DFT results

compound & space group & theory & highest phonon frequency [cm-1] & mean phonon frequency [cm-1] & Debye temperature of the mean phonon frequency [K] & widest phonon gap [cm-1] & zero point energy [meV/atom] & isochoric specific heat at 298 K [J/(g K)] \\
\hline
Mn5Ge2 & Ibam & r2SCAN meta-GGA & 278 & 167 & 321 & 0 & 31.1 & 0.392 \\